| compound | space group | theory | result |
|---|---|---|---|
| PdCuIn4 | I422, tetragonal | PET-OMat-S (machine-learned potential) | cell volume (Z = 2) 247.1 Å³ |
| PtSeO4 | I-4, tetragonal | PBEsol | volume of the unit cell (Z = 2) 163.4 Å³ |
| C11H13FO4 | C2, monoclinic | r2SCAN+rVV10 | cell volume 977.9 Å³; number of atoms in the cell 116 |
| K2Al2Se3Te | C2, monoclinic | SevenNet-0+D3(BJ) (machine-learned potential) | cell volume 466.3 Å³; number of formula units Z 2 |
| Ni5RuRh4 | C2/m, monoclinic | r2SCAN | unit cell volume 247.0 Å³; number of atoms in the cell 20 |
| Mo2Se | P-3m1, trigonal | rev-vdW-DF2 | unit-cell volume 148.4 Å³; number of formula units Z 3 |
| SrMnO2 | Pnma, orthorhombic | r2SCAN+U | cell volume (Z = 4) 221.4 Å³; volume per atom 13.84 Å³ |
| Li4Sc5Cr2 | Pbam, orthorhombic | PBE | unit cell volume (Z = 2) 450.3 Å³ |
| CaYSeS | R3m, rhombohedral | BEEF-vdW | cell volume (hexagonal axes, 12 atoms) 285.3 Å³ |
| CeCu2SiGe | I4mm, tetragonal | MACE-MPA-0 (machine-learned potential) | unit cell volume 170.6 Å³; number of atoms in the cell 10 |
| Pd2Ga | P6_3/mmc, hexagonal | r2SCAN | unit cell volume 87.96 Å³; number of formula units Z 2 |
| BaCuAgO2 | C2/c, monoclinic | r2SCAN | unit cell volume (Z = 4) 349.5 Å³ |
| Na2MgSn2S6 | C2/m | r2SCAN+rVV10 | volume of the unit cell 478.9 Å³; number of formula units Z 2 |
| Sr4Mg3Ga | P4/mmm, tetragonal | r2SCAN | unit-cell volume (8 atoms) 277.5 Å³; volume per atom 34.69 Å³ |
| Cs2Te2 | P6_3/mmc, hexagonal | r2SCAN+rVV10 | unit-cell volume (Z = 2) 400.3 Å³ |
| Nb3Mo13 | Pm-3m, cubic | HISS | unit cell volume (Z = 1) 250.9 Å³ |
| CsLaS2 | R-3m, rhombohedral | PBEsol | unit cell volume (hexagonal axes, 12 atoms) 378.2 Å³ |
| cubic perovskite RbUO3 | - | r2SCAN | volume of the unit cell (5 atoms) 81.30 Å³; volume per atom 16.26 Å³ |
| silicon telluride | P1, triclinic | HSE06 | unit-cell volume (Z = 4) 755.4 Å³ |
| Cs2AsPS6 | Imm2 | WC | unit cell volume 566.9 Å³; number of atoms in the cell 20 |
| LaIr3Ge2 | P6/mmm, hexagonal | PET-OMat-S (machine-learned potential) | cell volume V 108.1 Å³; number of formula units Z 1 |
| Ag2Ni3SbO8 | R-3m, rhombohedral | PBEsol | unit cell volume (hexagonal axes) 474.9 Å³; number of formula units Z 3 |
| A-type yttrium oxide | P-3m1, trigonal | SevenNet-0 (machine-learned potential) | volume of the unit cell (5 atoms) 69.58 Å³ |
| ZrSn3S5Se3 | R3m | PBEsol | unit cell volume (hexagonal axes, 36 atoms) 875.5 Å³ |